Calculated properties

formula, space group, method, result
AgBSe2, I-42d, DFT (r2SCAN), vibrational free energy (50 K) 42 meV/atom; vibrational free energy (100 K) 37 meV/atom; vibrational free energy (200 K) 17 meV/atom; vibrational free energy (298 K) -12 meV/atom; vibrational free energy (600 K) -142 meV/atom; vibrational free energy (1000 K) -373 meV/atom
manganese iron germanide MnFe14Ge, Cmmm, DFT (r2SCAN), largest atomic moment 3.08 μB; magnetisation 2.41 T; size of the spin polarisation at Fermi level 48 %; lead of parallel spins over the best other order 15 meV per magnetic atom